First-principles data

Compound	Space group	Case	Functional	Result
orthorhombic In2O5V	Pna2_1	T = 600 K	r2SCAN+U	lattice component of thermal conductivity (κl) 2.9 W m-1 K-1; kL (no isotope scattering) 2.9 W m-1 K-1; lattice thermal conductivity at a crystallite size of 100 nm 2.4 W m-1 K-1; thermal diffusivity of the lattice 0.86 mm²/s; CV 3.30 MJ/(m³ K); heat-capacity-weighted anharmonic phonon linewidth as a percentage of frequency 6.5
triclinic sodium orthotitanate	P-1	T = 600 K	r²SCAN	phonon thermal conductivity along the a axis 2.1 W m-1 K-1; phonon thermal conductivity along b 2.1 W m-1 K-1; κ_lat (c axis) 2.3 W m-1 K-1
rhombohedral Fe4NiO8Zn	R3m	T = 300 K	r2SCAN+U	lattice component of thermal conductivity (κl) 21 W m-1 K-1; kL (no isotope scattering) 21 W m-1 K-1; lattice thermal conductivity at a crystallite size of 100 nm 8.5 W m-1 K-1; thermal diffusivity of the lattice 6.9 mm²/s; CV 3.02 MJ/(m³ K); heat-capacity-weighted anharmonic phonon linewidth as a percentage of frequency 1.5
trigonal BaO6RuSb	P312	T = 600 K	r²SCAN	phonon thermal conductivity along the a axis 3.9 W m-1 K-1; phonon thermal conductivity along b 3.9 W m-1 K-1; κ_lat (c axis) 1.8 W m-1 K-1
cubic BeCd3S4	P-43m	T = 600 K	r²SCAN	lattice component of thermal conductivity (κl) 3.3 W m-1 K-1; kL (no isotope scattering) 3.4 W m-1 K-1; lattice thermal conductivity at a crystallite size of 100 nm 2.0 W m-1 K-1; thermal diffusivity of the lattice 1.8 mm²/s; CV 1.81 MJ/(m³ K); heat-capacity-weighted anharmonic phonon linewidth as a percentage of frequency 3.5
Sr2ZnMnO2S2	P3m1	at 300 K	r²SCAN	phonon thermal conductivity along the a axis 5.6 W m-1 K-1; phonon thermal conductivity along b 5.6 W m-1 K-1; κ_lat (c axis) 4.6 W m-1 K-1
tetragonal Li6MoN4	P4_2/nmc	T = 300 K	r²SCAN	lattice component of thermal conductivity (κl) 9.9 W m-1 K-1; kL (no isotope scattering) 10 W m-1 K-1; lattice thermal conductivity at a crystallite size of 100 nm 6.3 W m-1 K-1; thermal diffusivity of the lattice 3.4 mm²/s; CV 2.94 MJ/(m³ K); heat-capacity-weighted anharmonic phonon linewidth as a percentage of frequency 1.5
Fe2Ge3O8	C2/m	at 300 K	r2SCAN+U	lattice component of thermal conductivity (κl) 14 W m-1 K-1; kL (no isotope scattering) 14 W m-1 K-1; lattice thermal conductivity at a crystallite size of 100 nm 7.7 W m-1 K-1; thermal diffusivity of the lattice 5.1 mm²/s; CV 2.83 MJ/(m³ K); heat-capacity-weighted anharmonic phonon linewidth as a percentage of frequency 1.6
orthorhombic BiIn2O8Ta	Cmmm	T = 600 K	r²SCAN	phonon thermal conductivity along the a axis 5.3 W m-1 K-1; phonon thermal conductivity along b 3.9 W m-1 K-1; κ_lat (c axis) 7.1 W m-1 K-1
BaCaMgAsP	Cmc21	at 600 K	r2SCAN+rVV10	phonon thermal conductivity along the a axis 1.8 W m-1 K-1; phonon thermal conductivity along b 1.1 W m-1 K-1; κ_lat (c axis) 1.3 W m-1 K-1
orthorhombic hexaboron monoxide	Cmcm	T = 600 K	r²SCAN	lattice component of thermal conductivity (κl) 61 W m-1 K-1; kL (no isotope scattering) 66 W m-1 K-1; lattice thermal conductivity at a crystallite size of 100 nm 29 W m-1 K-1; thermal diffusivity of the lattice 14 mm²/s; CV 4.31 MJ/(m³ K); heat-capacity-weighted anharmonic phonon linewidth as a percentage of frequency 0.37
orthorhombic strontium metasilicate	Pna2_1	T = 600 K	r²SCAN	lattice component of thermal conductivity (κl) 2.0 W m-1 K-1; kL (no isotope scattering) 2.0 W m-1 K-1; lattice thermal conductivity at a crystallite size of 100 nm 1.7 W m-1 K-1; thermal diffusivity of the lattice 0.94 mm²/s; CV 2.14 MJ/(m³ K); heat-capacity-weighted anharmonic phonon linewidth as a percentage of frequency 5.3
monoclinic SSeTeZr	P2_1/m	T = 300 K	r2SCAN+rVV10	phonon thermal conductivity along the a axis 4.7 W m-1 K-1; phonon thermal conductivity along b 6.9 W m-1 K-1; κ_lat (c axis) 1.3 W m-1 K-1
Zn3(BO3)(PO4)	Cm	at 600 K	r²SCAN	phonon thermal conductivity along the a axis 1.2 W m-1 K-1; phonon thermal conductivity along b 1.1 W m-1 K-1; κ_lat (c axis) 1.4 W m-1 K-1
monoclinic BeCuGaSe3	Cm	T = 600 K	r²SCAN	lattice component of thermal conductivity (κl) 4.7 W m-1 K-1; kL (no isotope scattering) 4.7 W m-1 K-1; lattice thermal conductivity at a crystallite size of 100 nm 2.6 W m-1 K-1; thermal diffusivity of the lattice 2.3 mm²/s; CV 2.00 MJ/(m³ K); heat-capacity-weighted anharmonic phonon linewidth as a percentage of frequency 3.3
monoclinic O6TiV2	Cm	T = 300 K	r2SCAN+U	phonon thermal conductivity along the a axis 6.6 W m-1 K-1; phonon thermal conductivity along b 11 W m-1 K-1; κ_lat (c axis) 9.3 W m-1 K-1